According to r2SCAN with HSE06 band edges, a copper self-interstitial in Cu₂MgO₄ (I4₁/a, No. 88) (atomic chemical potentials pinned by the products of host decomposition) (remark: further charges may be stable) has a formation energy ΔEf with the Fermi level at the center of the bandgap of 2.19 eV.
At the r2SCAN+rVV10 with HSE06 band edges level, chlorine incorporated on the oxygen sublattice in C₁₅H₁₅NO₈ (P-1, No. 2) (chemical potentials from equilibrium with the compound's decomposition products, position 2i, (x, y, z) = (0.24, 0.18, 0.46)) shows a formation energy ΔEf with the Fermi level at the center of the bandgap of 0.77 eV.
At the r2SCAN+rVV10 with HSE06 band edges level, fluorine incorporated on the sulfur sublattice in YSbS₃ (P2₁/m, No. 11) (Wyck. 2e, frac. coords 0.81 0.25 0.97, defect's lowest-energy growth limit) shows a formation energy ΔEf with the Fermi level at the center of the bandgap of 0.84 eV.
According to r2SCAN with HSE06 band edges, a missing oxygen atom in Ba₈Al₁₀O₅(BO₃)₁₂ (P-1, No. 2) (most favourable growth environment for this defect, position 2i, (x, y, z) = (0.32, 0.29, 0.09)) has a formation energy ΔEf with the Fermi level at the center of the bandgap of 1.99 eV.
At the r2SCAN+rVV10 with HSE06 band edges level, erbium incorporated on the silver sublattice in Ag₃SbSe₂S₂ (C2, No. 5) (Wyckoff site 2a, (x, y, z) = (0, 0, 0), atomic chemical potentials minimizing the defect formation energy) (remark: further charges may be stable) shows a formation energy ΔEf with the Fermi level at the center of the bandgap of 2.07 eV.
According to r2SCAN with HSE06 band edges, a missing sulfur atom in RuPS (P2₁/c, No. 14) (growth conditions most conducive to defect formation) has a formation energy ΔEf with the Fermi level at the center of the bandgap of 3.06 eV.
At the r2SCAN with HSE06 band edges level, chlorine incorporated on the oxygen sublattice in SbP₅O₁₄ (Pnma, No. 62) (defect on 8d at 0.01, 0.63, 0.16, under the growth conditions where it forms most easily) shows a formation energy ΔEf with the Fermi level at the center of the bandgap of 1.34 eV.
According to r2SCAN with HSE06 band edges, an oxygen self-interstitial in Zn₂WO₄ (C2/c, No. 15) (growth conditions most conducive to defect formation) (remark: further charges may be stable) has a formation energy ΔEf with the Fermi level at the center of the bandgap of 0.27 eV.